Computed values

Calculations on cubic RbBH4 in F-43m, cubic with r2SCAN+D4 yield a volume of the conventional unit cell of 327.8 Å³, a number of formula units Z of 4 and a volume per atom of 13.66 Å³.